Computed values

BaNiSn3 in I4mm, +1% biaxial strain in the (001) plane / PBEsol+DMFT / coefficient of the T-linear term in the electronic heat capacity 4.875 mJ/(mol K²)
rock salt NbC, +2.25% [111] uniaxial strain / PBEsol+DMFT / coefficient of the T-linear term in the electronic heat capacity 1.800 mJ/(mol K²); vs experiment: unstrained NbC (Fm-3m): Sommerfeld coefficient 2.6 mJ/(mol K²) (low-temperature specific heat)
NiBiTe in Pmn21 / PBEsol+DMFT / coefficient of the T-linear term in the electronic heat capacity 5.874 mJ/(mol K²)
CoIrOs₄Si₂ in P4̄m2 / PBEsol+DMFT / coefficient of the T-linear term in the electronic heat capacity 11.664 mJ/(mol K²)
Mn6CN2 in P-31m / PBEsol+DMFT / coefficient of the T-linear term in the electronic heat capacity 135.18 mJ/(mol K²)
TiVPt14 in Imm2 / PBEsol+DMFT / coefficient of the T-linear term in the electronic heat capacity 54.22 mJ/(mol K²)
NbGeO₄ in Cmmm, -1% (001) biaxial strain / PBEsol+DMFT / coefficient of the T-linear term in the electronic heat capacity 5.310 mJ/(mol K²)
NbRuCoAl in Pmmm / PBEsol+DMFT / coefficient of the T-linear term in the electronic heat capacity 15.600 mJ/(mol K²)
AlRu₃Ti₂ in P4/mmm, (110) facet, 8.6 Å thick film / PBEsol+DMFT / coefficient of the T-linear term in the electronic heat capacity 11.346 mJ/(mol K²)
Ti5RuFe4 in P4/mmm / PBEsol+DMFT / coefficient of the T-linear term in the electronic heat capacity 9.38 mJ/(mol K²)
anti-CdI2-type Ti2O in P-3m1, -1% uniaxial strain along [1-100] / PBEsol+DMFT / coefficient of the T-linear term in the electronic heat capacity 3.072 mJ/(mol K²)
Ni₂PtGe₄ in R3̄m / PBEsol+DMFT / coefficient of the T-linear term in the electronic heat capacity 6.048 mJ/(mol K²)